Simulation summary

Crystal & Space group & System & Method & PM-phase electronic gap within DMFT [eV] & Maximum persistent local magnetic moment along one axis in the paramagnetic state (DMFT) [μ_B] & max. local √⟨m_z²⟩ (DMFT) [μ_B] \\
\hline
V$_{2}$CrGaO$_{6}$ & #146 & double counting: following, kelvin: 600 & PBEsol+DMFT at 600 K, paramagnetic & 1.0 & 2.9 & 3.04 \\